* yttrium palladium arsenide Y3Pd4As4 [Immm, No. 71]: PET-OMat-S (machine-learned potential) volume 19.8 Å3/atom
* copper nickel zirconium oxide Cu3Ni4ZrO12 [Im-3, No. 204]: r²SCAN elastic shear modulus 91 GPa, Young modulus 243 GPa
* orthorhombic ZWP: r²SCAN linear pressure coefficient of Eg 39.4 meV/GPa, calculated band-gap deformation potential dE_g/d ln V -2.51 eV, calculated direct-gap volume deformation potential aV -2.35 eV, bulk modulus under hydrostatic loading 63.8 GPa; vs experiment: bulk modulus = 61.3 GPa (298 K)
* intermetallic YbHg [Pm-3m, No. 221]: r²SCAN absorption cross section per unit volume of a small sphere in water from 400 to 700 nm 22 μm²/μm³, absorption cross section per unit volume of a small sphere in water from 700 to 1350 nm 4.7 μm²/μm³
* YbRu2Al10 [Cmcm]: r²SCAN absorption cross section per unit volume of a small sphere in water from 400 to 700 nm 9.7 μm²/μm³, absorption cross section per unit volume of a small sphere in water from 700 to 1350 nm 4.0 μm²/μm³
* intermetallic Ti4WRu3 [P4/mmm, No. 123]: r²SCAN (remark: metallic, and in good metals electrons carry most of the heat) electronic contribution to the thermal conductivity (WF law, PBEsol, 300 K) 67 W m-1 K-1, bulk modulus divided by modulus of rigidity 2.18, P-wave velocity VP 6.13 km s⁻¹, transverse sound velocity 3.27 km s⁻¹, Debye velocity 3.65 km s⁻¹, ΘD 443 K, κ_min 1.2 W m-1 K-1
* sodium tantalum nitride NaTaN2 [R-3m, No. 166]: r2SCAN+rVV10 D_calc 8.18 g cm⁻³, energy relative to the most stable decomposition products -174 meV atom⁻¹, atomisation energy per atom 5.93 eV/atom
* intermetallic TaNiRuZn [F-43m, No. 216]: r²SCAN dNN(Ni–Zn) 2.62 Å, dNN(Ta–Ni) 2.62 Å, dNN(Ta–Ru) 2.62 Å
* BiPt2O4 [I41/a]: HSE06 with spin-orbit coupling calculated band gap Eg 0.00 eV
* ordered ZrGe0.75Si0.25 [Pm, No. 6]: r²SCAN dNN(Ge–Si) 2.56 Å, first-neighbor distance r(Ge–Ge) 2.64 Å, dNN(Zr–Ge) 2.73 Å, dNN(Zr–Si) 2.74 Å
* RbCoRhS3 [P21/m]: r²SCAN CBM effective mass 4.70 m_e
* Pd3Au2Sn8 [Cmmm]: r²SCAN real permittivity ε′ at 633 nm -17, imaginary relative permittivity (2nk) at 633 nm 15
* Mg3FeSi2O8 [Pmc21]: r2SCAN+U highest magnetic moment on any atom 3.46 Bohr magnetons, magnetisation μ0M 0.00 T, FM stabilisation energy against the most favourable competing order -1 meV per magnetic atom
* intermetallic ZrMnZn4 [F-43m, No. 216]: SCAN+rVV10 net spin moment 0.21 Bohr magnetons per atom
* Ga2Pt2ZrHfLi2 [P-4m2, No. 115]: r²SCAN volume 15.6 Å3/atom
* CsNaRuCl6 [C2]: r2SCAN+rVV10 E_hull 82 meV atom⁻¹, atomisation energy per atom 3.26 eV/atom, D_calc 2.71 g cm⁻³
* Ti2Co21B6 [Fm-3m]: r²SCAN density of electronic states at εF 0.79 per eV per atom
* sodium magnesium copper fluoride NaMgCuF6 [P312, No. 149], (11-20) facet, 10.3 Å thin film: mBEEF (remark: doubtful: the run may have ended in a false, metastable or unconverged electronic or spin state) largest on-site spin moment 1.173 Bohr magnetons
* intermetallic Sc2RhAg [P4/mmm, No. 123]: r²SCAN E_form -0.61 eV/atom
* barium dysprosium nickel oxide BaDy2NiO5 [Immm, No. 71], (010) facet, terminated by 2 O over BaDy2NiO: r2SCAN+U (remark: 4f levels left out) calculated surface band gap 2.47 eV
* lanthanum yttrium indium telluride LaY2In3Te6 [C2/m, No. 12]: HSE06 + spin-orbit coupling intrinsic charge-carrier density (ni, 300 K) 4.3e+16 cm^-3, intrinsic charge-carrier density (ni, 600 K) 1.8e+18 cm^-3, intrinsic charge-carrier density (ni, 900 K) 8.2e+18 cm^-3
* SrLa3V4O16 [P-4m2]: r²SCAN Sr 4d partial density of states at the Fermi level per eV per Sr atom 0.015, La 5d partial density of states at the Fermi level per eV per La atom 0.012, La 4f partial density of states at the Fermi level per eV per La atom 0.019, V 3d partial density of states at the Fermi level per eV per V atom 0.006, O 2p partial density of states at the Fermi level per eV per O atom 0.57
* rubidium lanthanum erbium selenide Rb3La2ErSe6 [C2/m, No. 12]: r2SCAN+rVV10 shifted to the HSE06 gap (remark: 4f levels left out) direct absorption onset at α = 1 μm⁻¹ 3.36 eV, calculated absorption onset energy minus bandgap 0.44 eV, direct absorption onset at α = 10 μm⁻¹ 3.49 eV, α_dir(589 nm) 0.00 per μm, ideal solar cell efficiency η (thickness L = 0.5 μm, direct absorption) 1.7 %
* Ru2Ga2Cu3CaO12 [Pn-3, No. 201]: r2SCAN+U electric field gradient Vzz at Ca 0.00 ×10²¹ V/m², electric field gradient Vzz at Cu -9.63 ×10²¹ V/m², η of the EFG at Cu 0.19, Cu NQCC (absolute value) 51.2 MHz, highest-frequency Cu NQR line 25.8 MHz, electric field gradient Vzz at Ga -0.51 ×10²¹ V/m²
* Nb3Ge/AlSb (001) Schottky contact: r2SCAN with HSE06 band edges (remark: this method failed its lab check) n-type barrier height 1.05 eV, p-type barrier height 0.52 eV
* hcp elemental silver: r²SCAN sum of the elastic compliance constants s11 and s12 at 0 K 6.08 1/TPa, elastic compliance constant s13 at T = 0 K -2.73 1/TPa, elastic compliance constant s33 at T = 0 K 8.73 1/TPa
* UBa2Na2O2S4 [P-1, No. 2], barium-site potassium: r2SCAN with HSE06 band edges (remark: further charges may be stable) free-to-bound emission linewidth at 300 K (electron capture in charge state 0) 0.46 eV
* C20H24BrNO3 [P1, No. 1]: r2SCAN+rVV10 E_hull 188 meV atom⁻¹, atomisation energy per atom 4.77 eV/atom, D_calc 1.50 g cm⁻³
* Cr3Si [Fm-3m]: PBEsol lowest q = 0 optical phonon frequency ν_opt (minus sign if imaginary) 186.8 1/cm
* titanium tungsten nitride TiW3N4 [Pm-3m, No. 221]: PBEsol+DMFT at 600 K, paramagnetic DMFT mass renormalization 1.02, electronic specific heat coefficient γ per formula unit from dynamical mean-field theory 12.0 mJ/(mol K²), instantaneous local moment from dynamical mean-field theory 1.446 Bohr magnetons, DMFT persistent local moment 0.04 Bohr magnetons, energy gap from paramagnetic DMFT 0.0 eV
* intermetallic Pd2RhSn [P4/mmm, No. 123]: r²SCAN N(EF) with SOC 0.99 per eV per atom
* ordered Mg0.5Zn0.5Te [Pmn21, No. 31]: r2SCAN+rVV10 and r2SCAN Frohlich constant for electrons 0.393, electron polaron stabilization energy 12 meV, polaronic electron mass 0.17 m_e, hole polaron coupling constant (Froehlich alpha) 0.791, polaron binding energy for holes 24 meV, mean energy of the longitudinal polar phonons 30 meV